DFT results

According to HSE06 hybrid DFT, NiHfBr6 (P-31c) has a largest magnitude of the magnetisation integrated over one Ni-centred atomic sphere of 1.64 Bohr magnetons. At the r2SCAN meta-GGA level, rock-salt SrO (Fm-3m) shows an adhesion work on the Ag(111) surface (r2SCAN meta-GGA) of 0.40 J m⁻², an interfacial energy with Ag(111) (r2SCAN) of 1.13 J m⁻² and an adhesion-to-cohesion ratio for contact with silver (111) at the r²SCAN level of 0.22. At the r2SCAN with HSE06 band edges level, F vacancy in ZnPtF6 (R-3) shows an emission FWHM at 300 K for electron capture in charge state +1 of 0.65 eV. According to r2SCAN meta-GGA, PdAg₆Au₅ (Immm, #71) has a formation energy from the elements of -0.10 eV/atom. According to r2SCAN + spin-orbit coupling, Rb2NaAlO3 (C2/m) has a valence-band spin splitting of 0.00 meV, a k-linear spin-splitting coefficient of the valence band of 0.00 eV Å, a conduction-band spin splitting Δ_c of 0.00 meV and a SOC-induced spin-splitting parameter α (conduction band) of 0.00 eV Å. According to DFT-LDA, MgTiAuZn (F-43m, #216) (on the lattice of MgZrAuZn) has an electronic DOS in a window of about ±0.2 eV centered on the Fermi energy of 0.570 states/eV per atom and a Fermi-surface average of v_F of 3.740 10⁵ m/s. At the r2SCAN+rVV10 with HSE06 band edges level, the cadmium sulfide (100) (F-43m)/calcium hydride chloride (001) (P4/nmm) interface shows a hole barrier from CdS into CaHCl of 1.05 eV and an electron barrier from CaHCl into CdS of -1.76 eV. At the TM level, SrGeF₆ (Fm-3m, #225) shows a conduction-band effective mass of 0.65 m_e. According to r2SCAN+rVV10, amorphous Mg36Al33Si31 oxide (remark: a learned potential made the glass; this method failed its lab check; its conductivities tend to be low) has an Allen–Feldman thermal conductivity κ_AF at 300 K of 1.22 W m-1 K-1 and a heat diffusivity at 300 K of 0.523 mm²/s. At the BEEF-vdW level, Hf3TiP4 (P3m1) shows an electronic DOS in a window of about ±0.2 eV centered on the Fermi energy of 0.304 states/eV per atom. At the r2SCAN meta-GGA level, IrTa(PO₄)₃ (P1, #1) shows a DOS effective mass m_d* of the conduction band of 8.3 m_e, a N_C (300 K) of 6e+20 cm⁻³, a gap to the next-higher conduction band in the same spin channel of 0.02 eV, an energy of the opposite-spin conduction band minimum above the CBM of 2.27 eV, an effective mass of holes of 10 m_e and a hole density-of-states effective mass of 5.1 m_e. According to r2SCAN+U, FeAl₂O₄ (I4₁/amd, #141) has a bulk elastic modulus of 206 GPa. Experimentally, FeAl2O4 (Fd-3m) has a bulk modulus of 211 GPa. According to r2SCAN meta-GGA, La3CuO5 (P21/m) (no spin) has a formation energy from the elements of -3.14 eV/atom. At the r2SCAN meta-GGA level, Cu₂FeSiS₄ (I-42m, #121) shows a root mean square atomic displacement (Cu, ∥ c, 298 K) of 0.117 Å, an rms displacement of Cu perpendicular to c at 298 K of 0.117 Å, a root mean square atomic displacement (Fe, ∥ c, 298 K) of 0.111 Å, an rms displacement of Fe perpendicular to c at 298 K of 0.095 Å, a root mean square atomic displacement (Si, ∥ c, 298 K) of 0.084 Å and an rms displacement of Si perpendicular to c at 298 K of 0.083 Å. According to r2SCAN meta-GGA, Cu₂Au₆Al (Fmmm, #69) has a Fermi-level DOS projected onto Cu 3d orbitals (per eV per Cu atom) of 0.12, a Fermi-level DOS projected onto Au 5d orbitals (per eV per Au atom) of 0.088 and a Fermi-level DOS projected onto Al 3p orbitals (per eV per Al atom) of 0.46. At the r2SCAN meta-GGA level, Mo₂Cr₄Zn₃C₃ (C2/c, #15) shows a carbon 2p occupation number per atom of 3.2 and a DOS-weighted average of E − E_F over occupied C 2p states of -5.19 eV. According to r2SCAN+rVV10, Fd-3m Ge(111) on P-3m1 MgAl2C2(0001) has an interfacial work of separation of 1.52 J m⁻², a shortest interatomic distance across the interface of 2.04 Å and an interface dipole (ID) of 1.80 eV. According to r2SCAN+rVV10, Hf₂Ge(112) (I4/mcm)/erbium(0001) (P6₃/mmc) has an interfacial work of separation of 3.04 J m⁻², a shortest interatomic distance across the interface of 2.82 Å and a Φ(Hf₂Ge) − Φ(Er) of 0.316 eV. At the HSE06 hybrid DFT level, Pb₂O₃ (P2₁/c, #14) shows a calculated energy gap of 2.00 eV. According to mBJ, Mg2AlGa3S4Se4 (P1) (remark: doubtful) has a hole effective mass (harmonic mean over directions) of 1.619 m_e. At the r2SCAN meta-GGA level, Y₃Ru₂Rh (Cmmm, #65) shows a d_NN(Y–Ru) of 2.92 Å and a d_NN(Y–Rh) of 2.95 Å. At the r2SCAN meta-GGA level, Ce₃RhPt₂InPb₂ (Amm2, #38) shows a spin contribution to the total magnetic moment with SOC of 1.26 μB per formula unit. At the r2SCAN+rVV10 shifted to the HSE06 gap level, Zn₃SbBr₃ (Pm, #6) shows a zero-frequency electronic refractive index of 2.23, a high-frequency relative permittivity of 4.99, a n at 589 nm of 2.40, a birefringence Δn at long wavelengths of 0.068, an optical anisotropy Δn (589 nm) of 0.081 and an energy at which direct absorption first reaches 1 per micrometre of 2.67 eV. At the r2SCAN + spin-orbit coupling level, Zr2RuPdSb2 (I-42d) shows a split-off energy Δ_so of 0.15 eV, a valence-band spin splitting of 0.00 meV and a conduction-band spin splitting Δ_c of 0.00 meV.